Task: estimate the HSE result for Y3MgO (space group Pm-3m, cubic).
Answer: volume of the unit cell (5 atoms) 112.8 Å³

Q: What does r²SCAN+rVV10 give for BiGaTe (space group Pnma)?
A: The volume of the unit cell is 374.6 Å³ and the number of atoms in the cell is 12.

Q: What does SevenNet-l3i5 (machine-learned potential) give for Mn8Si (space group I4/mmm, tetragonal)?
A: The volume of the unit cell (18 atoms) is 197.5 Å³.

Task: estimate the r²SCAN+rVV10 result for CaCe2Te4 (space group I-42d).
Answer: volume of the unit cell 878.9 Å³ and number of formula units Z 4

Task: estimate the GGA-PBE result for NiAs-type PdTe.
Answer: volume of the unit cell 88.13 Å³ and number of atoms in the cell 4

Task: estimate the r²SCAN+rVV10 result for ordered Sb2Se1.5Te1.5 (space group P2/m, monoclinic).
Answer: volume of the unit cell (10 atoms) 301.2 Å³

Task: estimate the GFN1-xTB (tight binding) result for Si3Ge2C (space group Pm, monoclinic).
Answer: volume of the unit cell (Z = 2) 222.5 Å³

Q: What does r²SCAN+rVV10 give for ZrSeS (space group P6_3mc, hexagonal)?
A: The volume of the unit cell (6 atoms) is 147.2 Å³.

Task: estimate the SCAN0 result for SnCs2Cl4I2 (space group I4/mmm, tetragonal).
Answer: volume of the unit cell 643.2 Å³ and number of formula units Z 2

Q: What does r²SCAN+rVV10 give for LaRbGeO4 (space group Pnma, orthorhombic)?
A: The volume of the unit cell (Z = 4) is 490.0 Å³.

Task: estimate the HSE result for Ge3P4 (space group Pnma, orthorhombic).
Answer: volume of the unit cell (28 atoms) 761.0 Å³ and volume per atom 27.18 Å³

Task: estimate the GGA-PBE result for Sr2ZrTiO6 (space group Amm2).
Answer: volume of the unit cell 267.3 Å³ and number of formula units Z 2